r²SCAN run on CuMnCrS4 in Imma, no. 74 finished: Cu magnetic moment = -0.12 Bohr magnetons, Mn magnetic moment = 3.25 Bohr magnetons, Cr magnetic moment = 2.70 Bohr magnetons
r2SCAN+rVV10 run on Tl2InSn2Cl7 in Imm2, no. 44 finished: volume = 33.5 Å3/atom
r²SCAN run on Cs2TlF6 in Fm-3m, no. 225 finished: plasma frequency = 0.62 eV, root-mean-square Fermi velocity = 0.57 ×10⁵ m/s, product of electrical resistivity ρ and carrier mean free path λ = 78.0 ×10⁻¹⁶ Ω m², current spin polarization = -100 %
r²SCAN run on SrAu2GaGe in P4/nmm, no. 129 finished: bulk modulus = 81 GPa
r²SCAN run on LaNa2BiS4 in P-1, no. 2 finished: directional harmonic mean hole mass ⟨1/mh*⟩⁻¹ = 1.050 m_0
r²SCAN run on Y3O4Cl in Cmcm, no. 63 finished: maximum polar-mode LO frequency ωLO = 647 cm⁻¹
r2SCAN+rVV10 with HSE06 band edges run on K2GeAs2 in Ibam, no. 72, germanium-on-arsenic antisite defect (Ge(As)) finished: number of singly occupied orbitals in the 0 charge state = 1, number of singly occupied orbitals in the -1 charge state = 0.00
r2SCAN+U run on MgMnO2 in Pmmn, no. 59 finished: magnetic moment = 0.00 μB/atom